At the EAM (force field) level, FePt2Ni (Cmmm, No. 65) shows a unit cell volume of 101.6 Å³ and a number of atoms in the cell of 8.
At the r2SCAN level, Sc3CoAl3Ge2 (P-62m) shows a unit cell volume of 151.0 Å³ and a number of atoms in the cell of 9.